First-principles data

Formula, Space group, Case, Functional, Remark, Result, observed
wurtzite GaN, P63mc, Li on Ga's site, DFT-HSE06, -, (+/0) charge transition level above the VBM 0.05 eV; (+/0) charge transition level below the CBM 3.15 eV; (0/-) charge transition level above the VBM 0.59 eV; (0/-) charge transition level below the CBM 2.61 eV; (-/2-) charge transition level above the VBM 1.17 eV; (-/2-) charge transition level below the CBM 2.03 eV, "GaN (P63mc): defect level above the valence band 0.75 eV (for Li, acceptor), defect level above the valence band 0.75 eV (for Li, acceptor, approximate, from broad PL band assuming conduction band to acceptor recombination, photoluminescence)"
ordered Hf0.5Zr0.5O2, Pc, "Al on the Zr site paired with an O vacancy, an ordered alloy", DFT-HSE06, -, (-/3-) charge transition level above the VBM 5.54 eV; (-/3-) charge transition level below the CBM 0.05 eV, -
ordered ZnSe0.5S0.5, R3m, H in an interstitial position, DD-RSH-CAM, -, (+/-) charge transition level above the VBM 2.13 eV; (+/-) charge transition level below the CBM 1.11 eV, -
Na2Ca3B5O8(SO4)2(OH)2Cl, C2/c, "La on Ca's site, site 8f at 0.09 0.26 0.6", r2SCAN with HSE06 band edges, -, (+/0) charge transition level above the VBM 6.05 eV; (+/0) charge transition level below the CBM 1.46 eV; (0/-) charge transition level above the VBM 6.40 eV; (0/-) charge transition level below the CBM 1.11 eV, -
InLiMg2Se4, Pmn21, Mn on the Mg site, DD-RSH-CAM, -, (+/0) charge transition level above the VBM 0.03 eV; (+/0) charge transition level below the CBM 3.88 eV, -
BaHfN2, P4/nmm, Ba-on-Hf antisite, DFT-HSE06, -, (4+/3+) charge transition level above the VBM 0.24 eV; (4+/3+) charge transition level below the CBM 2.04 eV; (-/2-) charge transition level above the VBM 1.44 eV; (-/2-) charge transition level below the CBM 0.85 eV, -
Al6Ge5, R-3c, "Ge vacancy, site 18e at 0.35 0 0.25", DD-RSH-CAM, -, (0/-) charge transition level above the VBM 0.29 eV; (0/-) charge transition level below the CBM 0.32 eV; (-/2-) charge transition level above the VBM 0.36 eV; (-/2-) charge transition level below the CBM 0.25 eV; (2-/3-) charge transition level above the VBM 0.56 eV; (2-/3-) charge transition level below the CBM 0.06 eV, -
FLuO3Se, P21/m, "F-on-O antisite, site 2e at 0.08 0.25 0.47", DFT-HSE06, -, (+/0) charge transition level above the VBM 2.36 eV; (+/0) charge transition level below the CBM 3.05 eV; (0/-) charge transition level above the VBM 3.32 eV; (0/-) charge transition level below the CBM 2.09 eV, -
AgBaSe3Y, Cmcm, Y vacancy, r2SCAN+rVV10 with HSE06 band edges, -, (2-/3-) charge transition level above the VBM 0.97 eV; (2-/3-) charge transition level below the CBM 1.10 eV, -
alpha-O8P2Sr3, R-3m, "S on the O site, site 6c at 0 0 0.33", DFT-HSE06, -, (2+/0) charge transition level above the VBM 1.65 eV; (2+/0) charge transition level below the CBM 5.79 eV; (0/2-) charge transition level above the VBM 6.28 eV; (0/2-) charge transition level below the CBM 1.16 eV, -
Cu2O2Sr, I41/amd, H in an interstitial position, DD-RSH-CAM, -, (+/0) charge transition level above the VBM 2.43 eV; (+/0) charge transition level below the CBM 1.77 eV; (0/-) charge transition level above the VBM 2.70 eV; (0/-) charge transition level below the CBM 1.49 eV, -
CsKS3Zr, C2/c, "N on the S site, site 8f at 0.22 0.04 0.5", r2SCAN+rVV10 with HSE06 band edges, -, (3+/2+) charge transition level above the VBM 0.23 eV; (3+/2+) charge transition level below the CBM 2.77 eV; (2+/+) charge transition level above the VBM 0.25 eV; (2+/+) charge transition level below the CBM 2.75 eV; (+/0) charge transition level above the VBM 0.87 eV; (+/0) charge transition level below the CBM 2.13 eV, -
La3ZnAlS7, P63, Zn vacancy, r2SCAN with HSE06 band edges, -, (2+/+) charge transition level above the VBM 0.77 eV; (2+/+) charge transition level below the CBM 2.54 eV; (+/0) charge transition level above the VBM 0.83 eV; (+/0) charge transition level below the CBM 2.48 eV; (0/2-) charge transition level above the VBM 1.03 eV; (0/2-) charge transition level below the CBM 2.28 eV, -
BiI3, P-31m, Sn on Bi's site, DFT-HSE06, -, (+/0) charge transition level above the VBM 1.03 eV; (+/0) charge transition level below the CBM 1.85 eV; (0/-) charge transition level above the VBM 1.20 eV; (0/-) charge transition level below the CBM 1.68 eV, -
MgO3Zn2, Imm2, Ho on the Zn site, r2SCAN with HSE06 band edges, 4f levels left out, (+/0) charge transition level above the VBM 3.14 eV; (+/0) charge transition level below the CBM 0.06 eV, -
amorphous La2O3, -, "Ce on La's site, mean over sites", DFT-r2SCAN, the same calculation in HSE06 failed its lab check; a learned potential made the glass, (+/0) charge transition level above the VBM 2.34 eV; (0/-) charge transition level above the VBM 3.36 eV, -
h-BN, P63/mmc, B on N's site next to a vacancy of N, DFT-HSE06, B_N–v_N(-2) has rearranged away from the named sites; B_N–v_N(-3) has rearranged away from the named sites; B_N–v_N(-3) may not be converged; at or just beyond a band edge in HSE06, (2-/3-) charge transition level above the VBM 5.65 eV; (2-/3-) charge transition level below the CBM -0.09 eV, -
ordered AlSb0.75As0.25, P-43m, As interstitial, r2SCAN+rVV10 with HSE06 band edges, further charges may be stable, (+/-) charge transition level above the VBM 0.68 eV; (+/-) charge transition level below the CBM 0.74 eV, -
Mg2Si2As3P, C2, "As vacancy, site 2a at 0 0.7 0", DD-RSH-CAM, -, (3+/2+) charge transition level above the VBM 0.33 eV; (3+/2+) charge transition level below the CBM 1.64 eV; (2+/+) charge transition level above the VBM 0.43 eV; (2+/+) charge transition level below the CBM 1.53 eV; (+/0) charge transition level above the VBM 0.84 eV; (+/0) charge transition level below the CBM 1.12 eV, -
CuAu-I Ga0.5Al0.5As, -, Al vacancy, r2SCAN with HSE06 band edges, further charges may be stable, (+/-) charge transition level above the VBM 0.57 eV; (+/-) charge transition level below the CBM 1.27 eV; (-/2-) charge transition level above the VBM 0.64 eV; (-/2-) charge transition level below the CBM 1.20 eV; (2-/3-) charge transition level above the VBM 1.15 eV; (2-/3-) charge transition level below the CBM 0.70 eV, -
CN2OSn2, Pccn, F on the O site, r2SCAN with HSE06 band edges, -, (+/-) charge transition level above the VBM 1.80 eV, -
Ta2Sb2S7, Imm2, "N on S's site, site 4d at 0 0.11 0.85", r2SCAN+rVV10 with HSE06 band edges, further charges may be stable, (0/-) charge transition level above the VBM 0.09 eV; (0/-) charge transition level below the CBM 0.56 eV, -
BaF6Pb, R-3, Pb-on-Ba antisite, DFT-HSE06, further charges may be stable, (2+/0) charge transition level above the VBM 1.59 eV; (2+/0) charge transition level below the CBM 3.77 eV, -
BaCN2, R-3c, N vacancy, DD-RSH-CAM, "further charges may be stable; By its imaginary polar vibration the perfect crystal would distort at 0 K, and these numbers are for the undistorted form", (+/0) charge transition level above the VBM 4.25 eV; (+/0) charge transition level below the CBM 0.46 eV, -
Al2Ge2O7, C2/c, Al interstitial, r2SCAN with HSE06 band edges, -, (+/0) charge transition level above the VBM 5.52 eV; (+/0) charge transition level below the CBM 0.10 eV, -
ordered Hg0.5Cd0.5O, R-3m, Ni on the Cd site, DFT-HSE06, -, (+/0) charge transition level above the VBM 0.45 eV; (+/0) charge transition level below the CBM 1.46 eV, -
F6LiSb, R-3, F interstitial, DD-RSH-CAM, -, (+/0) charge transition level above the VBM 3.92 eV; (+/0) charge transition level below the CBM 8.72 eV; (0/-) charge transition level above the VBM 6.58 eV; (0/-) charge transition level below the CBM 6.06 eV, -
AgInMg2Se4, Cm, "Al on the Mg site, site 2a at 0.74 0 0.09", r2SCAN+rVV10 with HSE06 band edges, -, (+/0) charge transition level above the VBM 1.13 eV; (+/0) charge transition level below the CBM 0.03 eV, -
MgAgSb, I-4c2, "Nd on Ag's site, site 4a at 0 0 0.25", r2SCAN with HSE06 band edges, further charges may be stable; 4f levels left out, (2+/+) charge transition level above the VBM 0.21 eV; (2+/+) charge transition level below the CBM 0.09 eV, -
B2CS, I-42d, Al on the C site, DFT-HSE06, -, (2+/+) charge transition level above the VBM 0.08 eV; (2+/+) charge transition level below the CBM 2.14 eV; (+/0) charge transition level above the VBM 0.66 eV; (+/0) charge transition level below the CBM 1.56 eV; (0/-) charge transition level above the VBM 1.28 eV; (0/-) charge transition level below the CBM 0.94 eV, -
MoO12Sc6, R-3, Mo interstitial, r2SCAN with HSE06 band edges, further charges may be stable, (6+/5+) charge transition level above the VBM 1.99 eV; (6+/5+) charge transition level below the CBM 1.81 eV; (5+/4+) charge transition level above the VBM 2.09 eV; (5+/4+) charge transition level below the CBM 1.71 eV; (4+/3+) charge transition level above the VBM 2.62 eV; (4+/3+) charge transition level below the CBM 1.18 eV, -
BiInS3, P21/m, Er on the Bi site, DFT-HSE06, further charges may be stable; 4f levels left out, (2+/0) charge transition level above the VBM 0.27 eV; (2+/0) charge transition level below the CBM 1.70 eV, -